* Ho2ZnTiO6 in P2_1/c, No. 14: DFT-r2SCAN (remark: without LO-TO splitting) ω_max(Γ) 696 cm^-1
* HfO2 in P42/nmc: DFT-PBEsol orientationally averaged electronic relative permittivity εr,∞ 5.133 [experiment: HfO2 (phase not stated): electronic permittivity 4 (refractive index squared)]
* BaCo2P2 in I4/mmm, No. 139: DFT-r2SCAN density 5.90 g/cc, ΔE vs. competing phases -92 meV atom⁻¹, cohesive energy 4.51 eV per atom, DOS at EF 0.48 per eV per atom
* zinc-blende BeSe in F-43m: AM05 electron effective mass m* 0.34 m₀